First-principles data

InAuHf$_{4}$C$_{2}$ (P$\bar{6}$m2, hexagonal); DFT (r2SCAN); mean Bader basin volume V$_{Bader}$ of Hf: 13.6 Å³; mean Bader basin volume V$_{Bader}$ of Au: 25.8 Å³; mean Bader basin volume V$_{Bader}$ of In: 27.4 Å³; mean Bader basin volume V$_{Bader}$ of C: 14.1 Å³
Y8Sb3AsTe4 (R-3m); r²SCAN+rVV10; mean Bader basin volume V$_{Bader}$ of Y: 16.9 Å³; mean Bader basin volume V$_{Bader}$ of Sb: 41.0 Å³; mean Bader basin volume V$_{Bader}$ of As: 35.6 Å³; mean Bader basin volume V$_{Bader}$ of Te: 41.3 Å³
CaNi (Pnma); DFT (r2SCAN); mean Bader basin volume V$_{Bader}$ of Ca: 15.8 Å³; mean Bader basin volume V$_{Bader}$ of Ni: 27.9 Å³
Tl3PbNi2F9 (P-3m1); r²SCAN+U; mean Bader basin volume V$_{Bader}$ of Tl: 26.8 Å³; mean Bader basin volume V$_{Bader}$ of Pb: 20.3 Å³; mean Bader basin volume V$_{Bader}$ of Ni: 8.7 Å³; mean Bader basin volume V$_{Bader}$ of F: 13.5 Å³
Al$_{8}$Ni$_{4}$Y (I4/mmm, tetragonal); DFT (r2SCAN); mean Bader basin volume V$_{Bader}$ of Y: 14.8 Å³; mean Bader basin volume V$_{Bader}$ of Ni: 20.3 Å³; mean Bader basin volume V$_{Bader}$ of Al: 11.0 Å³
NbAcLiN$_{3}$ (C2/c, monoclinic); DFT (r2SCAN); mean Bader basin volume V$_{Bader}$ of Li: 3.2 Å³; mean Bader basin volume V$_{Bader}$ of Ac: 21.9 Å³; mean Bader basin volume V$_{Bader}$ of Nb: 10.7 Å³; mean Bader basin volume V$_{Bader}$ of N: 16.0 Å³
Fr$_{3}$As$_{2}$Br$_{9}$ (P$\bar{3}$m1, trigonal); r²SCAN+rVV10; mean Bader basin volume V$_{Bader}$ of Fr: 41.2 Å³; mean Bader basin volume V$_{Bader}$ of As: 16.1 Å³; mean Bader basin volume V$_{Bader}$ of Br: 36.5 Å³
PtLuAs (P6$_{3}$/mmc, hexagonal); DFT (r2SCAN); mean Bader basin volume V$_{Bader}$ of Lu: 14.1 Å³; mean Bader basin volume V$_{Bader}$ of Pt: 23.2 Å³; mean Bader basin volume V$_{Bader}$ of As: 20.5 Å³
V$_{3}$Mn$_{3}$Ag$_{2}$O$_{12}$ (C2/c, monoclinic); r²SCAN+U; mean Bader basin volume V$_{Bader}$ of Ag: 18.4 Å³; mean Bader basin volume V$_{Bader}$ of Mn: 9.1 Å³; mean Bader basin volume V$_{Bader}$ of V: 7.3 Å³; mean Bader basin volume V$_{Bader}$ of O: 13.4 Å³
ordered PdGa$_{0.5}$Al$_{0.5}$ (P2$_{1}$, monoclinic); DFT (r2SCAN); mean Bader basin volume V$_{Bader}$ of Pd: 19.4 Å³; mean Bader basin volume V$_{Bader}$ of Ga: 12.5 Å³; mean Bader basin volume V$_{Bader}$ of Al: 6.8 Å³
La8AsSe3S4 (R-3m); r²SCAN+rVV10; mean Bader basin volume V$_{Bader}$ of La: 23.0 Å³; mean Bader basin volume V$_{Bader}$ of As: 34.1 Å³; mean Bader basin volume V$_{Bader}$ of Se: 32.7 Å³; mean Bader basin volume V$_{Bader}$ of S: 28.3 Å³
MnAg$_{2}$CaBr$_{6}$ (R$\bar{3}$, rhombohedral); r²SCAN+U+rVV10; mean Bader basin volume V$_{Bader}$ of Ag: 20.1 Å³; mean Bader basin volume V$_{Bader}$ of Ca: 13.6 Å³; mean Bader basin volume V$_{Bader}$ of Mn: 12.3 Å³; mean Bader basin volume V$_{Bader}$ of Br: 34.7 Å³